Calculated properties

PET-OMAD-S (machine-learned potential) predicts that Al2HF5 in C2 has a conventional cell volume of 174.0 Å³ and a number of formula units Z of 2.
DFT-r2SCAN predicts that vanadium(IV) oxide (VO2) in I4/m has a conventional cell volume (Z = 8) of 285.5 Å³.
EAM (force field) predicts that intermetallic TaWCo4 in P-3m1 has a conventional cell volume of 155.0 Å³ and a number of formula units Z of 2.
DFT-PBEsol predicts that Ga3PAs2 in I-4m2 has a conventional cell volume (Z = 2) of 261.2 Å³.
DFT-r2SCAN gives bismuth copper oxytelluride (BiCuOTe) in P4/nmm a conventional cell volume of 156.3 Å³ and a number of formula units Z of 2.
HSEsol gives ScSeBr in Pmmn a conventional cell volume (6 atoms) of 166.3 Å³.
DFT-PBE predicts that Al3NPAs in P3m1 has a conventional cell volume of 107.9 Å³ and a number of formula units Z of 1.
PET-OMat-S (machine-learned potential) predicts that tantalum chromium carbide (Ta4Cr2C3) in P3m1 has a conventional cell volume (Z = 1) of 113.7 Å³ and a volume per atom of 12.64 Å³.
DFT-r2SCAN predicts that rhenium ruthenium rhodium germanide (ReRuRhGe) in F-43m has a conventional cell volume of 229.1 Å³ and a number of atoms in the cell of 16.
Stillinger-Weber (force field) gives Zn4SeS2Te in Cm a conventional cell volume of 366.4 Å³ and a number of atoms in the cell of 16.
DFT-HSE06 gives CuInSeS in Cc a conventional cell volume of 370.4 Å³ and a number of atoms in the cell of 16.
GAM predicts that tantalum ruthenium germanide (TaRuGe) in P-6m2 has a conventional cell volume of 45.71 Å³ and a number of atoms in the cell of 3.
MACE-MPA-0 (machine-learned potential) gives hexagonal lanthanum oxysulphide a conventional cell volume of 99.53 Å³, a number of atoms in the cell of 5 and a volume per atom of 19.91 Å³.
DFT-PBEsol predicts that SiSn in P3m1 has a conventional cell volume of 215.1 Å³ and a number of atoms in the cell of 8.
DFT-PBEsol predicts that indium gallium oxide (In2Ga4O9) in C2/m has a conventional cell volume of 703.8 Å³, a number of formula units Z of 4 and a volume per atom of 11.73 Å³.
DFT (LDA) gives TiMoS2Se2 in P3m1 a conventional cell volume of 112.1 Å³, a number of atoms in the cell of 6 and a volume per atom of 18.68 Å³.
MACE-MPA-0 (machine-learned potential) predicts that intermetallic Ta3Pd2Zn in P4mm has a conventional cell volume of 97.88 Å³ and a number of atoms in the cell of 6.
EAM (force field) gives WCo5 in P-62m a conventional cell volume (6 atoms) of 71.20 Å³.
DFT-r2SCAN gives intermetallic WFeIr6 in P4/mmm a conventional cell volume (8 atoms) of 113.4 Å³.
r2SCANh predicts that monoclinic LaTaO4 in P21/c has a conventional cell volume (Z = 4) of 326.4 Å³ and a volume per atom of 13.60 Å³.
PET-MAD-S 1.6+D3(BJ) (machine-learned potential) gives NbS2H in R3m a conventional cell volume (hexagonal axes, 12 atoms) of 185.3 Å³.
DFT-PBEsol gives mercury(II) sulfide (HgS) in P42/mnm a conventional cell volume (8 atoms) of 214.3 Å³.
DFT-r2SCAN gives neptunium technetium germanide (Np2Tc3Ge4) in P21/c a conventional cell volume (Z = 2) of 322.2 Å³.
DFT-HSE06 gives YPo in Fm-3m a conventional cell volume (8 atoms) of 251.1 Å³ and a volume per atom of 31.38 Å³.